Simulation summary

compound & symmetry & system & method & remark & result \\
\hline
Ca3Sn & P63/mmc & - & DFT (r2SCAN) & - & interstitial electron count per f.u. 0.73 \\
CdAsP & I212121 & - & HSE06 + spin-orbit coupling & - & thermoelectric power of the undoped crystal at 600 K -375 μV/K; thermoelectric power of the undoped crystal at 900 K -276 μV/K \\
Li2MgHfO4 & I-4m2 & - & DFT (r2SCAN) & - & DOS effective mass md* of the conduction band 1.1 m0; CB effective density of states at room temperature 3.1e+19 cm^-3; ΔE to next CB 1.05 eV; hole effective mass 1.6 m0; hole DOS effective mass 4.2 m0; valence-band effective DOS at room temperature 2.2e+20 cm^-3 \\
BaEr2ZnO5 & Pnma & - & PBE+D3 & - & ΔEf -2.99 eV atom⁻¹ \\
InGaAl4N5As & Cm & - & DFT (PBEsol) & - & K0 147 GPa \\
Ba3NbP3O & Pnma & - & r2SCAN+rVV10 & - & DOS effective mass md* of the conduction band 2.5 m0; CB effective density of states at room temperature 9.6e+19 cm^-3; ΔE to next CB 0.00 eV; hole effective mass 1.0 m0; hole DOS effective mass 1.5 m0; valence-band effective DOS at room temperature 4.5e+19 cm^-3 \\
Li3ScRh2O6 & C2/m & - & DFT (r2SCAN) & - & splitting of the top two valence bands 0.20 eV \\
NbRe2Rh5 & Pmmn & - & DFT (r2SCAN) & - & ΔEf -0.38 eV atom⁻¹ \\
Cs8Sb2S & Immm & - & r2SCAN+rVV10 & - & volume 46.6 Å^3/atom \\
CsTl4Sb2 & Cmmm & Sb-121 Moessbauer spectrometry & r2SCAN+rVV10 & - & Sb Mössbauer shift δ (w.r.t. InSb) -1.45 mm/s; nuclear quadrupole coupling constant of antimony -10.70 mm/s; principal EFG component Vzz at the Sb site 24.4 ×10²¹ V/m²; Sb-site field-gradient asymmetry parameter 0.17 \\
NiInSn & F-43m & - & DFT (r2SCAN) & - & ΔEf -0.20 eV atom⁻¹ \\
NbVO5 & Pnma & Vac_O, Wyckoff 4a (0, 0, 0), at the chemical potential limit that most favors the defect & r2SCAN with HSE06 band edges & further charges may be stable; The perfect crystal gains by a distortion that a defect or a carrier set off in another calculation, so it is probably unstable at 0 K, and these numbers are for the undistorted form & defect formation energy at the valence band maximum (q = +2) -4.59 eV \\
KBBr3 & P21/c & - & r2SCAN+rVV10 & - & formation energy relative to the convex hull 20 meV per atom; cohesive energy per atom 3.45 eV atom⁻¹; theoretical density 3.52 g/cm^3 \\
Fm-3m Al(100) on Pna21 ZnSiN2(010) & - & - & r2SCAN+rVV10 & this method failed a lab check: work of separation & interfacial work of separation 1.85 J/m² \\
Hf2ZrNi4Bi4 & I-42m & - & r2SCAN + spin-orbit coupling & The undoped crystal's own electrons and holes change the coefficient by 10 μV/K or more up to 10¹⁸ per cm³ at 600 K and up to 10²⁰ at 900 K, and the second set's often at heavier doping and lower temperature too. Those values, of which some even have their sign reversed, hang on the gap, and on giving electrons and holes the same relaxation time. HSE06 gives these bands a gap of 0.63 eV & thermoelectric power of the undoped crystal parallel to the a axis at room temperature 489 μV/K; thermoelectric power of the undoped crystal parallel to the a axis at 600 K 122 μV/K; thermoelectric power of the undoped crystal parallel to the a axis at 900 K -28 μV/K; thermopower S (undoped, c direction, 300 K) -986 μV/K; thermopower S (undoped, c direction, 600 K) -459 μV/K; thermopower S (undoped, c direction, 900 K) -308 μV/K \\
Nb3Rh3Ir2 & Pmmm & - & DFT (r2SCAN) & - & minimum Nb–Rh interatomic distance 2.71 Å; minimum Nb–Ir interatomic distance 2.75 Å \\
MoCo2B4 & Immm & (001) surface, ending in Co over B & DFT (r2SCAN) & - & azimuthally averaged tensile surface stress 3.6 N/m \\
CaAgTeF & P4/nmm & - & DFT (r2SCAN) & - & K0 58 GPa \\
Li2TlGaSe4 & I-4 & - & hybrid DFT (HSE06) & - & calculated electronic band gap 2.20 eV \\
Ba3InB9O18 & P63/m & - & hybrid DFT (HSE06) & - & calculated smallest direct gap 7.16 eV; calculated fundamental gap including spin–orbit effects 6.78 eV \\
RuGe & Pnma & - & DFT (r2SCAN) & - & ε2^inter(0.5 eV) 22; ε2^inter(0.75 eV) 16; ε2^inter(1 eV) 19; ε2^inter(1.25 eV) 22; ε2^inter(1.5 eV) 21; ε2^inter(2 eV) 19 \\
NbW3Se5Te3 & P3m1 & - & r2SCAN+D3(BJ) & - & ΔEf -0.48 eV atom⁻¹ \\
MnCu4Sn & F-43m & (110) facet, top layer half a layer of Cu, then MnCu2Sn & DFT (r2SCAN) & - & outward relaxation of surface Cu atoms relative to the slab center -0.26 Å \\
SrMo4O12 & Im-3m & - & r2SCAN+U & - & calculated electronic band gap 0.00 eV \\